First-principles data

monoclinic LaY$_{15}$O$_{24}$ in C2, monoclinic / r²SCAN / largest shear thickness coupling k2: 0.1 % / largest clamped film e31f: 0.05 C/m² / largest harvesting figure: 0.02 GPa
orthorhombic ordered MgTe$_{0.75}$S$_{0.25}$ in Pmn2$_1$, orthorhombic / r2SCAN+rVV10 and r2SCAN / largest shear thickness coupling k2: 4.3 % / largest clamped film e31f: 0.32 C/m² / largest harvesting figure: 1.5 GPa
monoclinic Cd$_2$Zn$_2$Te$_3$Se in C2, monoclinic / r2SCAN+rVV10 and r2SCAN / largest shear thickness coupling k2: 0.2 % / largest clamped film e31f: 0.07 C/m² / largest harvesting figure: 0 GPa
cubic Si$_3$As$_4$ in P-43m, cubic / r²SCAN / largest shear thickness coupling k2: 0.7 % / largest clamped film e31f: 0.23 C/m² / largest harvesting figure: 0.43 GPa